Sr3Ga8Al3 (Immm) was studied in r²SCAN, where its imaginary part of the dielectric constant due to interband transitions at 3 eV equals 17 and its imaginary part of the dielectric constant due to interband transitions at 5 eV equals 4.6.